Calculated properties

Pd3NiTi2HfAs4 [No. 6] by r2SCAN => zz component of the Hf electric-field-gradient tensor in its principal axis system 9.56 ×10²¹ V/m², ηQ(Hf) 0.38, absolute value of eQV_zz/h at the hafnium nucleus 779 MHz, frequency of the uppermost Hf NQR line 164 MHz, zz component of the Ni electric-field-gradient tensor in its principal axis system 3.18 ×10²¹ V/m², ηQ(Ni) 0.09
HfMg4Y5 [No. 123] by r2SCAN => Fermi-level DOS projected onto Y 4d orbitals (per eV per Y atom) 1.05, Fermi-level DOS projected onto Hf 5d orbitals (per eV per Hf atom) 1.20